Calculated properties

r2SCAN+rVV10 predicts that Y$_{0.29}$Hf$_{0.28}$Al$_{0.25}$La$_{0.18}$O$_{1.64}$ glass (remark: a learned potential made the glass; this method failed its lab check; its conductivities tend to be low) has a k$_{AF}$ (T = 600 K) of 0.917 W m⁻¹ K⁻¹.

r2SCAN gives As3 O12 Rb3 Y2 (C2) a formation energy per atom of -2.32 eV per atom.

r2SCAN+rVV10 gives Ag1 As1 In2 Se2 (I$\bar{4}$m2) a zz component of the As electric-field-gradient tensor in its principal axis system of 0.84 ×10²¹ V/m², an electric field gradient asymmetry η at the arsenic nucleus of 0.00, an As quadrupolar coupling constant C$_{Q}$ (absolute value) of 6.30 MHz, a highest NQR transition frequency for As of 3.15 MHz, a zz component of the Se electric-field-gradient tensor in its principal axis system of -18.0 ×10²¹ V/m² and an electric field gradient asymmetry η at the selenium nucleus of 0.70.

HSE03 gives V4 W1 Zr1 (F$\bar{4}$3m) a computed band-gap energy of 0.00 eV.

r2SCAN predicts that C5 Ni1 Ti7 (Cmcm) has a zz component of the Ni electric-field-gradient tensor in its principal axis system of -7.62 ×10²¹ V/m², an electric field gradient asymmetry η at the nickel nucleus of 0.07, a Ni quadrupolar coupling constant C$_{Q}$ (absolute value) of 29.8 MHz and a highest NQR transition frequency for Ni of 14.9 MHz.

r2SCAN predicts that TlBS2 (R-3m) has a density ρ of 5.42 g/cm^3, an energy relative to competing phases of -28 meV/atom and an energy of cohesion of 4.08 eV per atom.

HSE06 + SOC predicts that mobile holes (h⁺) in As4 Be1 Sn2 Zn1 (I$\bar{4}$) has a maximum PF/τ at 300 K of 7.5 ×10¹⁰ W/(m K² s), a maximum PF/τ at 600 K of 28 ×10¹⁰ W/(m K² s) and a maximum PF/τ at 900 K of 56 ×10¹⁰ W/(m K² s).

r2SCAN predicts that Pd6GaSb2 (P-62m) has a modulus of rigidity of 37.9 GPa, a Young's modulus of 105 GPa, a transverse contraction ratio of 0.38, a density ρ of 10.6 g/cm^3, a modulus of hydrostatic compression of 138 GPa and an A$_{U}$ of 2.2.